First-principles data

According to r2SCAN+rVV10 shifted to the HSE06 gap, monoclinic Pa2TeCl8 in No. 12 has a computed blueshift of the absorption onset from the bandgap of 0.03 eV, a direct absorption onset at α = 10 μm⁻¹ of 2.12 eV and an ideal solar conversion efficiency of a 0.5 micron thick PV cell without phonon-assisted absorption of 20.5 %.

At the SevenNet-0 (machine-learned potential) level, rhombohedral Na2ScInCl6 in No. 146 (R3 ordering, 100% unlike pairs) shows a mean atomic volume of 28.1 A^3/atom.

According to LDA, orthorhombic Sc2MnNi3 in No. 65 has an average DOS within approximately ±0.2 eV of the Fermi level of 0.750 states/eV per atom, a degree of spin polarisation around EF of -25.53 % and a largest single-site spin moment (m_max) of 3.200 μ_B.

According to r2SCAN, rhombohedral Tl3Sr2BiO8 in No. 160 has a computed bandgap energy of 1.74 eV.

At the r2SCAN+rVV10 level, triclinic Mo3Te5 in No. 2 (remark: the magnetic order is undecided) shows a magnetic moment of 0.00 μB per atom.

According to r2SCAN+rVV10, glassy Se68P12Ge11As9 (remark: a learned potential made the glass) has a specific heat capacity in the harmonic approximation at 500 K of 0.337 J g⁻¹ K⁻¹ and a specific heat capacity in the harmonic approximation at 600 K of 0.339 J g⁻¹ K⁻¹.

According to r2SCAN, NbV2Ir in Ama2 has a dNN(Nb–V) of 2.44 Å, a distance between nearest vanadium atoms of 2.45 Å and a dNN(V–Ir) of 2.69 Å.

At the r2SCAN+D3(BJ) level, tetragonal Si5C in No. 119 (+2.25% biaxial (001) strain at constant perpendicular cell length) shows an average DOS within approximately ±0.2 eV of the Fermi level of 0.024 states/eV per atom.

At the r2SCAN level, rhombohedral Y8P3SeS4 in No. 166 shows an ε1 at 633 nm of -1.3 and an imaginary relative permittivity (2nk) at 633 nm of 1.2.

According to r2SCAN, WRhPt2 in I-4m2 has an interband contribution to ε2 at 0.5 eV of 35, an interband contribution to ε2 at 0.75 eV of 47, an interband contribution to ε2 at 1 eV of 40, an interband contribution to ε2 at 1.25 eV of 31, an interband contribution to ε2 at 1.5 eV of 29 and an interband contribution to ε2 at 2 eV of 37.

At the r2SCAN+rVV10 level, triclinic C14H12BrN5O2 in No. 2 shows a principal component of the electric field gradient at the bromine site of 5.33 ×10²¹ V/m², an EFG asymmetry (Br) of 0.91, a magnitude of CQ(Br) of 39.8 MHz and a highest ν_NQR(Br) of 22.5 MHz.

At the r2SCAN-L level, tetragonal HfNiAuSi2 in No. 119 (remark: doubtful: it includes the strain energy of another functional's geometry) shows a formation enthalpy of -0.31 eV/atom.

According to r2SCAN+rVV10, CsNaPb2Cl6 in R3 has an energy above the ground-state hull of 69 meV atom⁻¹, an atomisation energy per atom of 3.33 eV/atom, a D_calc of 4.06 g/cm^3 and an E_form (SOC) of -1.667 eV/atom.

At the r2SCAN level, Cu2MnGeSe4 in Pmn21 shows an incompressibility of 64 GPa.

At the r2SCAN level, orthorhombic Cs4Mg3Cl10 in No. 64 shows a D_calc of 3.10 g/cm^3, an energy relative to competing phases of 2 meV atom⁻¹ and an atomisation energy per atom of 3.50 eV/atom.

According to HSE12s, tetragonal MnSnAl in No. 131 (fixed MnGaAl cell) (remark: doubtful) has a lowest zone-centre optic mode frequency (negative when imaginary) of -71.51 cm^-1.

At the r2SCAN+rVV10 level, a random alloy of Bi0.429Sb3.571GeTe7 in No. 164 shows an enthalpy of mixing of 0.4 meV atom⁻¹, an alloy interaction parameter of 0.014 eV per shared site, a D_calc of 6.46 g/cm^3 and a deviation from Vegard's law, (V − V_Vegard)/V_Vegard of 0.2 %.

At the r2SCAN+rVV10 level, NbN (10-10) [P-6m2]/PbO (100) [Pbcm] shows a smallest cross-interface atomic separation of 3.32 Å and an interfacial dipole energy of 0.53 eV.

At the r2SCAN level, tetragonal La5Cu4Ag in No. 123 shows a wavelength of the dip in reflectivity of 560 nm and a reflectance at the dip of 48 %.

According to HSE06, triclinic Ag2CrCl6 in No. 2 has a largest sphere-integrated Cr moment magnitude of 2.75 μ_B, a largest sphere-integrated Ag moment magnitude of 0.20 μ_B and a largest sphere-integrated Cl moment magnitude of 0.11 μ_B.

According to HSE06, LiHfRhGe in F-43m (remark: without LO-TO splitting) has a highest-frequency Γ mode without LO–TO splitting of 414 cm^-1.

At the r2SCAN+U level, rhombohedral Rb2PdPu3O12 in No. 148 shows a Pu-projected spin moment magnitude from a calculation with spin-orbit coupling of 1.82 μ_B and a total spin moment (SOC included) of 5.70 μB per formula unit.

According to r2SCAN, orthorhombic Bi2O2S in No. 58 has a ν of the strongest IR band of 47 cm^-1, an absolute infrared intensity of the most intense band of 1693 km/mol, a sum of IR intensities of 7063 km/mol and a highest polar LO phonon frequency of 544 cm^-1.

At the r2SCAN with spin–orbit coupling level, orthorhombic Fe2Pt in No. 71 shows an orbital magnetic moment of platinum with spins along the a axis of 0.098 μ_B.

According to MACE-MPA-0 (machine-learned potential), BaCo2Si in Pmmn has a lowest zone-centre optic mode frequency (negative when imaginary) of 37.94 cm^-1.

At the r2SCAN level, tetragonal Ti5Rh4Zn in No. 123 shows a formation enthalpy of -0.67 eV/atom.

According to r2SCAN, rhombohedral SrMgAu4Zn2 in No. 166 has an incompressibility of 71 GPa.

According to r2SCAN, monoclinic K4BiNp3O12 in No. 12 has an energy above the ground-state hull of 2 meV atom⁻¹, an atomisation energy per atom of 5.30 eV/atom, a D_calc of 6.63 g/cm^3 and an E_form (SOC) of -2.668 eV/atom.

According to PBEsol, an orthorhombic GeSi3(001) slab in No. 59 (film thickness: 5.5 Å, termination: H) (remark: doubtful: the cell's symmetry or starting geometry may have kept it from a lower structure) has a surface energy γ relative to the bulk crystal and gas-phase H2 of 0.547 J m⁻².

At the r2SCAN+rVV10 level, trigonal YScTe2 in No. 164 shows an incompressibility of 68 GPa.

At the HISS level, the (010) surface of In2Ga3N3As2 in Cm (7.2 Å film) shows a computed smallest direct gap of 1.903 eV.

At the r2SCAN level, an orthorhombic Ba2SrPt(010) slab in No. 52 (terminated by a half-occupied layer of Sr over Ba) shows a surface energy γ of 0.41 J m⁻².